Calculated properties

[r2SCAN+rVV10] Cs3PaPu2S6 (space group C2/m): unit cell volume (Z = 2) = 722.4 Å³, volume per atom = 30.10 Å³